First-principles data

According to r2SCAN, Ti3Sn9O16 (titanium tin oxide) (C222) has a conventional cell volume of 880.3 Å³, a number of atoms in the cell of 56 and a volume per atom of 15.72 Å³.
At the r²SCAN+rVV10 level, NaSbSn3Te5 (R3m) shows a unit cell volume (hexagonal axes, 30 atoms) of 953.7 Å³.
According to r2SCAN, CaPbTe2 (calcium lead telluride) (R-3m) has a volume of the unit cell (hexagonal axes) of 407.3 Å³, a number of formula units Z of 3 and a volume per atom of 33.95 Å³.
According to r2SCAN, YRh3Si7 (yttrium rhodium silicide) (R-3c) has a cell volume V (hexagonal axes, 66 atoms) of 992.6 Å³ and a volume per atom of 15.04 Å³.
At the r2SCAN level, intermetallic La2MgAg3Sn4 (P-4m2) shows a unit cell volume (10 atoms) of 250.4 Å³.
At the PBE level, TiGe3 (Pm-3n) shows a unit cell volume of 138.8 Å³, a number of atoms in the cell of 8 and a volume per atom of 17.35 Å³.
According to HSE06, intermetallic RuCoCuAl (P4mm) (remark: doubtful) has a unit cell volume of 51.52 Å³, a number of atoms in the cell of 4 and a volume per atom of 12.88 Å³.
According to PBEsol, AuInSTe (Cm) has a volume of the unit cell (Z = 2) of 228.4 Å³.